Computed values

Ni2PtP (space group Cmcm); r2SCAN; formation energy relative to the convex hull: 0.0 meV atom⁻¹; cohesive energy: 5.05 eV/atom; D(E$_F$): 0.38 per eV per atom; bare linear specific-heat coefficient γ$_b$: 3.56 mJ/(mol K²); density: 12 g/cm^3; formation energy per atom including spin-orbit coupling: -0.439 eV/atom
RbMoTeO6 (space group P312), +1% uniaxial strain along [0001], other dimensions held; PBEsol+DMFT; Sommerfeld coefficient: 7.596 mJ/(mol K²)
Pt$_2$CuAg (space group R3m); r2SCAN; formation energy relative to the convex hull: 8 meV atom⁻¹; cohesive energy: 4.66 eV/atom; D(E$_F$): 0.39 per eV per atom; bare linear specific-heat coefficient γ$_b$: 3.68 mJ/(mol K²); density: 15.7 g/cm^3; formation energy per atom including spin-orbit coupling: -0.113 eV/atom
Ta3Nb (space group Fm-3m); r2SCAN; formation energy relative to the convex hull: 10 meV atom⁻¹; cohesive energy: 7.57 eV/atom; D(E$_F$): 1.27 per eV per atom; bare linear specific-heat coefficient γ$_b$: 12.00 mJ/(mol K²); density: 14.62 g/cm^3; formation energy per atom including spin-orbit coupling: 0.002 eV/atom
Ag$_9$In$_4$ with 5/16 substitution of In atoms by Al; r2SCAN; relative formation volume ΔV$_f$/V$_{elements}$: -4.81 %; Δ$_f$H: -0.0538 eV/atom; energy above competing phases: -0.010 eV/atom
FeInTeO$_6$ (space group P4$_2$nm); r2SCAN+U; vibrational entropy S$_{vib}$ at T = 50 K: 7.2 J/(mol K); vibrational entropy S$_{vib}$ at T = 100 K: 34.2 J/(mol K); vibrational entropy S$_{vib}$ at T = 200 K: 99.0 J/(mol K); vibrational entropy S$_{vib}$ at T = 298 K: 158.4 J/(mol K); vibrational entropy S$_{vib}$ at T = 600 K: 290.7 J/(mol K); vibrational entropy S$_{vib}$ at T = 1000 K: 399.6 J/(mol K)
Ca4LaZn5 (space group P4/mmm); r2SCAN; formation energy relative to the convex hull: 30 meV atom⁻¹; cohesive energy: 2.21 eV/atom; D(E$_F$): 0.68 per eV per atom; bare linear specific-heat coefficient γ$_b$: 16.0 mJ/(mol K²); density: 4.18 g/cm^3
SrPd$_2$In$_2$ (space group Pnma); r2SCAN; formation energy relative to the convex hull: 25 meV atom⁻¹; cohesive energy: 3.64 eV/atom; D(E$_F$): 0.47 per eV per atom; bare linear specific-heat coefficient γ$_b$: 5.60 mJ/(mol K²); density: 7.54 g/cm^3
FePt$_3$Sb$_8$ (space group P2/m); r2SCAN; formation energy relative to the convex hull: 32 meV atom⁻¹; cohesive energy: 3.87 eV/atom; D(E$_F$): 0.21 per eV per atom; bare linear specific-heat coefficient γ$_b$: 5.9 mJ/(mol K²); density: 9.64 g/cm^3; formation energy per atom including spin-orbit coupling: -0.359 eV/atom
Hf2SnN MAX phase (space group P63/mmc); r2SCAN, harmonic, at constant volume; harmonic vibrational heat capacity at 298 K calculated with r2SCAN: 88.8 J/(mol K)
Zn$_2$PtO$_4$ (space group Imma); r2SCAN; C$_V$,m at 50 K: 21.0 J/(mol K); C$_V$,m at 100 K: 54.6 J/(mol K); C$_V$,m at 200 K: 105.0 J/(mol K); C$_V$,m at 298 K: 133.7 J/(mol K); C$_V$,m at 600 K: 162.4 J/(mol K); C$_V$,m at 1000 K: 170.1 J/(mol K)
chromium(III) tetraphosphate (Cr$_2$P$_4$O$_{13}$) (space group P2$_1$/c); r2SCAN+U; C$_V$,m at 50 K: 30 J/(mol K); C$_V$,m at 100 K: 99 J/(mol K); C$_V$,m at 200 K: 217 J/(mol K); C$_V$,m at 298 K: 291 J/(mol K); C$_V$,m at 600 K: 399 J/(mol K); C$_V$,m at 1000 K: 443 J/(mol K)